TiAu2 [I4/mmm] / r2SCAN meta-GGA / mean formation energy of a set of vacancies 1.23 eV
TbGa3 [P63/mmc] / r2SCAN meta-GGA / mean formation energy of a set of vacancies 1.15 eV
HfTa2MoRe4 [I4/mmm] / r2SCAN meta-GGA / mean formation energy of a set of vacancies 2.59 eV
Re2Fe7 [P-3m1] / r2SCAN meta-GGA / mean formation energy of a set of vacancies 2.21 eV
Ca2MnIr3 [R-3m] / r2SCAN meta-GGA / mean formation energy of a set of vacancies 1.65 eV
ThCu5Al7 [Imm2] / r2SCAN meta-GGA / mean formation energy of a set of vacancies 0.95 eV
MnCoGa2 [P4/mmm] / r2SCAN meta-GGA / mean formation energy of a set of vacancies 0.45 eV
Nb2Mn2FeAl [Cmcm] / r2SCAN meta-GGA / mean formation energy of a set of vacancies 2.55 eV
LaNiZn4 [P-6m2] / r2SCAN meta-GGA / mean formation energy of a set of vacancies 0.83 eV
Sc12ReCo2Si2Sb [Immm] / r2SCAN meta-GGA / mean formation energy of a set of vacancies 2.10 eV